HSE06 hybrid DFT gives SrAu2In2 [P4/nmm] a formation energy of -0.5 eV atom⁻¹.

r²SCAN+rVV10 gives RbLi2Sb [Pmmn] a formation energy of -0.7 eV atom⁻¹.